First-principles data

[HSE06] LiCu2PS4 in I-42m, #121: formation energy from the elements = -0.63 eV/atom
[PBEsol] Sr2UMgO6 in Fm-3m, #225: formation energy from the elements = -3.05 eV/atom